With a learned potential, harmonic, on a structure that the potential relaxed and DFT didn't, we obtain for O13Si4Ta2 [P321] a MLIP ratio of the top to the bottom of the first phonon gap (1 if gapless) of 1.19, an EZP (ML potential) of 93.5 meV per atom and a MLIP vibrational entropy S_vib at 298 K of 310 J/(mol K). With a learned potential, harmonic, on a structure that the potential relaxed and DFT didn't, we obtain for La7Rh5 [C2/m] a MLIP ratio of the top to the bottom of the first phonon gap (1 if gapless) of 1, an EZP (ML potential) of 16.8 meV per atom and a MLIP vibrational entropy S_vib at 298 K of 574 J/(mol K). With a learned potential, harmonic, on a structure that the potential relaxed and DFT didn't, we obtain for AlCY [Cmcm] (element: C) a MLIP ratio of the top to the bottom of the first phonon gap (1 if gapless) of 1.22, an EZP (ML potential) of 60.1 meV per atom, a MLIP vibrational entropy S_vib at 298 K of 60.6 J/(mol K), a centroid of the C partial VDOS from a machine-learned force field (MLFF) of 503 cm^-1 and a 1D u_rms (C, 298 K, ML potential) of 0.071 Å. With PET-MAD, harmonic, on a structure that the potential relaxed and DFT didn't, we obtain for BaCu2W [P-3m1] a MLIP ratio of the top to the bottom of the first phonon gap (1 if gapless) of 1.07, an EZP (ML potential) of 21.7 meV per atom and a MLIP vibrational entropy S_vib at 298 K of 167.6 J/(mol K). With a learned potential, harmonic, on a structure that the potential relaxed and DFT didn't, we obtain for AsGe3Rh4 [Pm] a MLIP ratio of the top to the bottom of the first phonon gap (1 if gapless) of 1, an EZP (ML potential) of 33.5 meV per atom and a MLIP vibrational entropy S_vib at 298 K of 250.4 J/(mol K). With a learned potential, harmonic, on a structure that the potential relaxed and DFT didn't, we obtain for GeMg3Se16Zn12 [I-43m] (element: Ge) a MLIP ratio of the top to the bottom of the first phonon gap (1 if gapless) of 1.24, an EZP (ML potential) of 29.9 meV per atom, a MLIP vibrational entropy S_vib at 298 K of 1155 J/(mol K), a centroid of the Ge partial VDOS from a machine-learned force field (MLFF) of 140 cm^-1 and a 1D u_rms (Ge, 298 K, ML potential) of 0.155 Å. Calculations on Pd3AgGe [P4/nmm] with PET-MAD, harmonic, on a structure that the potential relaxed and DFT didn't yield a MLIP ratio of the top to the bottom of the first phonon gap (1 if gapless) of 1.16, an EZP (ML potential) of 26.3 meV per atom and a MLIP vibrational entropy S_vib at 298 K of 185.0 J/(mol K). With PET-MAD, harmonic, on a structure that the potential relaxed and DFT didn't, we obtain for C2HfO6 [Pa-3] a MLIP ratio of the top to the bottom of the first phonon gap (1 if gapless) of 1.1, an EZP (ML potential) of 105.4 meV per atom and a MLIP vibrational entropy S_vib at 298 K of 167.4 J/(mol K). Calculations on CaF2OPt [Pmm2] with PET-OMat, harmonic, on a structure that the potential relaxed and DFT didn't yield a MLIP ratio of the top to the bottom of the first phonon gap (1 if gapless) of 1.02, an EZP (ML potential) of 50.0 meV per atom and a MLIP vibrational entropy S_vib at 298 K of 124.0 J/(mol K). Calculations on AuBiO5S [P2_1/c] with PET-MAD, harmonic, on a structure that the potential relaxed and DFT didn't yield a MLIP ratio of the top to the bottom of the first phonon gap (1 if gapless) of 1.04, an EZP (ML potential) of 73.7 meV per atom and a MLIP vibrational entropy S_vib at 298 K of 208.0 J/(mol K). With PET-MAD, harmonic, on a structure that the potential relaxed and DFT didn't, we obtain for GeSnZr [Cmcm] a MLIP ratio of the top to the bottom of the first phonon gap (1 if gapless) of 1, an EZP (ML potential) of 26.0 meV per atom and a MLIP vibrational entropy S_vib at 298 K of 111.0 J/(mol K). With PET-MAD, harmonic, on a structure that the potential relaxed and DFT didn't, we obtain for GeScTa6 [Cmcm] a MLIP ratio of the top to the bottom of the first phonon gap (1 if gapless) of 1, an EZP (ML potential) of 23.7 meV per atom and a MLIP vibrational entropy S_vib at 298 K of 312.0 J/(mol K). With a learned potential, harmonic, on a structure that the potential relaxed and DFT didn't, we obtain for H4Na2Pd [I4/mmm] a MLIP ratio of the top to the bottom of the first phonon gap (1 if gapless) of 1.41, an EZP (ML potential) of 123.1 meV per atom and a MLIP vibrational entropy S_vib at 298 K of 131.6 J/(mol K). Calculations on B8Sc3Ti [P6/mmm] (element: Ti) with a learned potential, harmonic, on a structure that the potential relaxed and DFT didn't yield a MLIP ratio of the top to the bottom of the first phonon gap (1 if gapless) of 1, an EZP (ML potential) of 94.9 meV per atom, a MLIP vibrational entropy S_vib at 298 K of 125 J/(mol K), a centroid of the Ti partial VDOS from a machine-learned force field (MLFF) of 276 cm^-1 and a 1D u_rms (Ti, 298 K, ML potential) of 0.051 Å. Calculations on KNbS5 [P2_1/c] with a learned potential, harmonic, on a structure that the potential relaxed and DFT didn't yield a MLIP ratio of the top to the bottom of the first phonon gap (1 if gapless) of 1.1, an EZP (ML potential) of 42.6 meV per atom and a MLIP vibrational entropy S_vib at 298 K of 201.6 J/(mol K). With a learned potential, harmonic, on a structure that the potential relaxed and DFT didn't, we obtain for KSrSc6Au8Ge8 [P3] a MLIP ratio of the top to the bottom of the first phonon gap (1 if gapless) of 1.06, an EZP (ML potential) of 26.7 meV per atom and a MLIP vibrational entropy S_vib at 298 K of 917 J/(mol K). With a learned potential, harmonic, on a structure that the potential relaxed and DFT didn't, we obtain for CuGeMo6 [Pm-3] (element: Ge) a MLIP ratio of the top to the bottom of the first phonon gap (1 if gapless) of 1, an EZP (ML potential) of 35.8 meV per atom, a MLIP vibrational entropy S_vib at 298 K of 230.4 J/(mol K), a centroid of the Ge partial VDOS from a machine-learned force field (MLFF) of 199 cm^-1 and a 1D u_rms (Ge, 298 K, ML potential) of 0.061 Å. With a learned potential, harmonic, on a structure that the potential relaxed and DFT didn't, we obtain for F5LiMnNa2 [Ima2] a MLIP ratio of the top to the bottom of the first phonon gap (1 if gapless) of 1, an EZP (ML potential) of 47.6 meV per atom and a MLIP vibrational entropy S_vib at 298 K of 227.7 J/(mol K). With a learned potential, harmonic, on a structure that the potential relaxed and DFT didn't, we obtain for I2Lu2Si [R-3m] a MLIP ratio of the top to the bottom of the first phonon gap (1 if gapless) of 1.67, an EZP (ML potential) of 24.4 meV per atom and a MLIP vibrational entropy S_vib at 298 K of 208.5 J/(mol K). Calculations on HfMoO5 [P-1] with PET-MAD, harmonic, on a structure that the potential relaxed and DFT didn't yield a MLIP ratio of the top to the bottom of the first phonon gap (1 if gapless) of 1, an EZP (ML potential) of 70.1 meV per atom and a MLIP vibrational entropy S_vib at 298 K of 135.8 J/(mol K). Calculations on As3MoNi3 [Pmm2] with PET-MAD, harmonic, on a structure that the potential relaxed and DFT didn't yield a MLIP ratio of the top to the bottom of the first phonon gap (1 if gapless) of 1, an EZP (ML potential) of 33.8 meV per atom and a MLIP vibrational entropy S_vib at 298 K of 216.3 J/(mol K). Calculations on BaHfNi2O6 [C2/m] with PET-OMat, harmonic, on a structure that the potential relaxed and DFT didn't yield a MLIP ratio of the top to the bottom of the first phonon gap (1 if gapless) of 1, an EZP (ML potential) of 55.1 meV per atom and a MLIP vibrational entropy S_vib at 298 K of 228 J/(mol K). With a learned potential, harmonic, on a structure that the potential relaxed and DFT didn't, we obtain for B4MoNi2Ta2Tc [Pmm2] a MLIP ratio of the top to the bottom of the first phonon gap (1 if gapless) of 1.42, an EZP (ML potential) of 64.1 meV per atom and a MLIP vibrational entropy S_vib at 298 K of 193 J/(mol K). With PET-OMat, harmonic, on a structure that the potential relaxed and DFT didn't, we obtain for Ag3NiNbO5 [P-1] a MLIP ratio of the top to the bottom of the first phonon gap (1 if gapless) of 1.04, an EZP (ML potential) of 51.0 meV per atom and a MLIP vibrational entropy S_vib at 298 K of 277 J/(mol K).